r2SCAN+U, scaled to measurement predicts that LuZn(PO4)(SO4) in I-4m2 has a photoluminescence (PL) emission energy of divalent manganese from r2SCAN with a Hubbard U correction of 2.59 eV.